Calculated properties

Ru(0001) coating on Mg-terminated KMgF3(001) (cubic perovskite structure) by r2SCAN+rVV10 with HSE06 band edges → φ_Bn 4.54 eV
alpha-tungsten monoboride by DFT (r2SCAN) → average linear thermal expansion coefficient at 300 K 5.4 ppm/K, average linear CTE (300–1000 K) 6.5 ppm/K, full-QHA average linear expansion coefficient α at 300 K 5.5 ppm/K, thermodynamic Gruneisen parameter (300 K) 1.89, (∂P/∂T)_V at 300 K 5.7 MPa/K, relative volume increase due to zero-point motion 0.52 % of volume [measured: linear thermal expansion coefficient 6.9 10⁻⁶/K (293 to 2478 K, approximate)]
GaAlPSb in P3m1, neutral Al vacancy (next to 1 P and 3 Sb), 48-atom cell, from the pure elements by hybrid DFT (HSE06) (remark: doubtful: it includes the strain energy of another functional's geometry) → formation enthalpy 2.9 eV
MoO33Ta12 in C2 by r2SCAN shifted to the HSE06 gap → direct absorption edge (α = 1 μm⁻¹) 4.76 eV, calculated absorption threshold measured from the band-gap energy 1.03 eV, direct absorption edge (α = 10 μm⁻¹) 5.14 eV, coefficient of direct absorption for 589 nm light 0.00 per μm, ideal solar cell efficiency for a 0.5 μm thick absorber with direct absorption only 0.0 %
AgBO2 in C2/m by DFT (r2SCAN) → average longitudinal optical (LO) phonon energy 49 meV
Ta2PtAl3 in R-3m by DFT (r2SCAN) → Ta 5d contribution to N(E_F) in states per eV per Ta atom 0.75, Pt 5d contribution to N(E_F) in states per eV per Pt atom 0.25, Al 3p contribution to N(E_F) in states per eV per Al atom 0.14
BaLaGa4 in Immm by DFT (r2SCAN) → real part of the relative permittivity at 633 nm 4.1, ε″(633 nm) 12
AuSbSe2 in C2/c by r2SCAN+rVV10 → mass per unit volume 7.36 g/cm3, cohesive energy per atom 3.19 eV atom⁻¹
Cm2GeCl2 in P-3m1 by hybrid DFT (HSE06) → calculated E_gap 0.5 eV
InIrLa2Zn in P2_1/m by DFT (r2SCAN) → real part of the relative permittivity at 633 nm -0.30, ε″(633 nm) 20
STeW in P-3m1, +2.4% equibiaxial strain in (0001), other strain components zero by HSE06+D3(BJ) → calculated smallest direct gap 1.653 eV
B4MgNb in Immm by DFT (r2SCAN) → real part of the relative permittivity at 633 nm 1.2, ε″(633 nm) 16
BeCd2O3 in Cmc2_1 by DFT (r2SCAN) → electronic part of the relative permittivity (ε_el) 4.53, ionic dielectric constant 6.68, refractive index 2.13, birefringence Δn 0.027, sub-bandgap reflectance 0.130, clamped-ion polarisability 9.33 Å³ per formula unit
CuHfMnSe4 in Imma by DFT (r2SCAN) → square root of the per-axis mean-square displacement (MSD) of Cu at 298 K 0.117 Å, square root of the per-axis mean-square displacement (MSD) of Mn at 298 K 0.104 Å, square root of the per-axis mean-square displacement (MSD) of Hf at 298 K 0.109 Å, square root of the per-axis mean-square displacement (MSD) of Se at 298 K 0.101 Å
Al2Pd5U (114) surface in I4/mmm by DFT (r2SCAN) → surface energy per unit area 1.5 J/m^2
ordered CdSn0.5Ge0.5P2 (101) surface in I-4, terminated by half a layer of P, with Cd, P and Sn beneath, from the bulk band edges by hybrid DFT (HSE06) → surface IP 5.0 eV
ordered Hg0.25Zn0.75S in Pmn2_1 by DFT (r2SCAN) → 44 component of the elastic stiffness tensor in Voigt notation 24.4 GPa, 55 component of the elastic stiffness tensor in Voigt notation 24.5 GPa, 66 component of the elastic stiffness tensor in Voigt notation 27.4 GPa
NaAuO2 in Cmcm by DFT (r2SCAN) → electron band mass 0.82 m_0
Cd8Ni in I4/mmm by DFT (r2SCAN) → mean density of states in a window of roughly ±0.2 eV centred on E_F 0.386 states/eV per atom
Mg3NiSr in Pm-3m by DFT (r2SCAN) → real part of the relative permittivity at 633 nm 3.4, ε″(633 nm) 25
wurtzite beryllium monoxide, substitutional F on the O site by r2SCAN with HSE06 band edges (remark: further charges may be stable) → charge-state transition level (-1/+1) referenced to the VBM 7.97 eV, charge-state transition level (-1/+1) under the CBM 1.61 eV
sodium hydrazinidoborane (NaBN2H6) in P2_1/c, negative charge carriers (e⁻) by r2SCAN + SOC → Seebeck coefficient α for a doping density of 1e+18/cm³ at 900 K -732 μV K⁻¹, Seebeck coefficient α for a doping density of 1e+19/cm³ at 900 K -534 μV K⁻¹, Seebeck coefficient α for a doping density of 1e+20/cm³ at 900 K -337 μV K⁻¹, Seebeck coefficient α for a doping density of 1e+21/cm³ at 900 K -147 μV K⁻¹
NiPd5 in P-62m by DFT (r2SCAN) → 3d-projected electron count per Ni site in the occupied bands 8.6, occupied Ni 3d band center relative to the Fermi level -2.32 eV, 4d-projected electron count per Pd site in the occupied bands 9.3, occupied Pd 4d band center relative to the Fermi level -2.59 eV
Co4PdZr in F-43m by DFT (r2SCAN) → imaginary dielectric function ε_2 (interband only) at 3 eV 18, imaginary dielectric function ε_2 (interband only) at 5 eV 9.3
BiMo5SnTc3W10 (001) surface in Amm2 by r2SCAN+rVV10 → surface energy per unit area 0.4 J/m^2
F6MnSr (11-20) surface in R-3m, d_slab = 10.7 Å by DFT (r2SCAN) → total magnetic moment per atom 0.4 Bohr magnetons per atom
Ba4PoTe3 in Pm-3m, +1.6% biaxial strain in the (001) plane by DFT-PBEsol → total energy per atom referenced to zero strain 5.273 meV atom⁻¹, half-trace of the in-plane stress tensor (compression negative) 1.189 GPa
NaLaSiO4 in Pnma by DFT (r2SCAN) → electron DOS mass m_de 0.75 m_0, CB effective density of states at 300 K 1.6e+19 cm⁻³, energy difference between the first and second conduction bands 0.35 eV, effective mass of holes 3.3 m_0, effective hole mass for density of states calculations 5.4 m_0, VB effective density of states at 300 K 3.1e+20 cm⁻³
Tl2SrCr2O8 in R-3m by r2SCAN + SOC → energy separation of the spin-split valence bands 0.00 meV, spin-splitting coefficient α_VB 0.00 eV Å, conduction-band spin splitting Δ_c 0.00 meV, SOC-induced spin-splitting parameter α (conduction band) 0.00 eV Å
PtZn5 in Cmmm by DFT (r2SCAN) → density of states at the Fermi level 0.24 per eV per atom
Al2MgSiZn in I4mm by DFT (LDA) (remark: doubtful: it includes the strain energy of another functional's geometry) → formation enthalpy 0.0 eV atom⁻¹
GePtY in Pnma by DFT (r2SCAN) → 44 component of the elastic stiffness tensor in Voigt notation 77.2 GPa, 55 component of the elastic stiffness tensor in Voigt notation 63.8 GPa, 66 component of the elastic stiffness tensor in Voigt notation 46.4 GPa